crystal & symmetry & method & result \\
\hline
CaPbBr$_{4}$ & P2/m & r2SCAN+rVV10 & conventional cell volume 202.0 Å³; number of formula units Z 1 \\
Ag$_{2}$Al$_{2}$Se$_{3}$S & C2 & DFT-HSE06 & conventional cell volume 382.2 Å³; number of formula units Z 2 \\
Ag$_{2}$CuSn & Pmmm & PET-OMat-S (machine-learned potential) & conventional cell volume 71.53 Å³; number of formula units Z 1 \\
PdCu3InBi & P-6m2 & DFT-PBE & conventional cell volume 105.8 Å³; number of formula units Z 1 \\
Ni3Ge2Si & P21/c & DFT-PBEsol & conventional cell volume 304.3 Å³; number of atoms in the cell 24 \\
face-centered cubic palladium & - & CHGNet 0.3.0 (machine-learned potential) & conventional cell volume (4 atoms) 61.78 Å³; volume per atom 15.45 Å³ \\
PdPtSi$_{2}$ & P4mm & DFT-HSE06 & conventional cell volume (4 atoms) 56.82 Å³ \\
InAlO$_{3}$ & R$\bar{3}$c & revPBE & conventional cell volume (hexagonal axes) 315.4 Å³; number of atoms in the cell 30 \\
Si$_{5}$C$_{4}$Ge & Cm & PET-OMAD-S (machine-learned potential) & conventional cell volume 238.2 Å³; number of formula units Z 2; volume per atom 11.91 Å³ \\
HfTaVC$_{2}$ & R3m & DFT-PBEsol & conventional cell volume (hexagonal axes) 183.5 Å³; number of atoms in the cell 15 \\
Sn4GeSeTe4 & R3m & DFT-PBEsol & conventional cell volume (hexagonal axes, 30 atoms) 873.3 Å³ \\
Fe4CoNi & Pm & PET-OMat-S (machine-learned potential) & conventional cell volume 68.66 Å³; number of atoms in the cell 6 \\
Sr$_{3}$Zn$_{6}$Al$_{3}$Si$_{2}$Ge & C2 & DFT-r2SCAN & conventional cell volume (Z = 2) 592.4 Å³ \\
cubic perovskite caesium lead fluoride & - & PET-MAD-S 1.6+D3(BJ) (machine-learned potential) & conventional cell volume 111.5 Å³; number of atoms in the cell 5 \\
CsZnCd$_{3}$PAs$_{2}$ & Fmmm & N12 & conventional cell volume (64 atoms) 1626 Å³; volume per atom 25.40 Å³ \\
Ti5Sn3B & P63/mcm & DFT-r2SCAN & conventional cell volume 307.4 Å³; number of formula units Z 2; volume per atom 17.08 Å³ \\
rhombohedral double perovskite Ba$_{2}$BiTaO$_{6}$ & - & r2SCAN+rVV10 & conventional cell volume (hexagonal axes) 468.6 Å³; number of formula units Z 3 \\
Ta3Al5 & Pmmm & DFT-r2SCAN & conventional cell volume (Z = 1) 128.8 Å³ \\
CsSmGeSe4 & P212121 & HSEsol & conventional cell volume (28 atoms) 866.0 Å³; volume per atom 30.93 Å³ \\
Sr$_{2}$Mn$_{3}$As$_{2}$O$_{2}$ & I$\bar{4}$m2 & DFT-r2SCAN & conventional cell volume (18 atoms) 318.5 Å³ \\
VWB$_{2}$ & Amm2 & DFT-r2SCAN & conventional cell volume 77.50 Å³; number of atoms in the cell 8 \\
WPtCu & P$\bar{6}$m2 & optB88-vdW & conventional cell volume (Z = 1) 43.25 Å³ \\
Ti$_{2}$MoC$_{2}$Si & P6$_{3}$mc & PET-MAD-S 1.6 (machine-learned potential) & conventional cell volume 143.4 Å³; number of formula units Z 2; volume per atom 11.95 Å³ \\
wurtzite CdS & P63mc & DFT-PBEsol & conventional cell volume (Z = 2) 98.45 Å³ \\
HfScAu$_{8}$Zn$_{2}$ & P$\bar{1}$ & MACE-MPA-0 (machine-learned potential) & conventional cell volume 215.9 Å³; number of atoms in the cell 12 \\
La$_{2}$SnAs & R$\bar{3}$m & r2SCAN+rVV10 & conventional cell volume (hexagonal axes, 12 atoms) 384.0 Å³ \\
CaLaNi$_{2}$Pt$_{6}$B$_{2}$ & Cmmm & DFT-r2SCAN & conventional cell volume (24 atoms) 372.2 Å³ \\
InAl$_{4}$N$_{2}$P$_{3}$ & R3m & DFT-r2SCAN & conventional cell volume (hexagonal axes) 517.4 Å³; number of formula units Z 3 \\
Ca$_{3}$Cd$_{2}$ & P$\bar{3}$m1 & optPBE-vdW & conventional cell volume 164.8 Å³; number of atoms in the cell 5; volume per atom 32.97 Å³ \\
Sr$_{2}$SnTe$_{4}$ & Ama2 & r2SCAN+rVV10 & conventional cell volume 1033 Å³; number of atoms in the cell 28 \\
MgPaUO$_{6}$ & P$\bar{3}$1c & DFT-r2SCAN & conventional cell volume (18 atoms) 243.7 Å³ \\
SrSc$_{2}$Se$_{4}$ & Fd$\bar{3}$m & DFT-r2SCAN & conventional cell volume (Z = 8) 1621 Å³ \\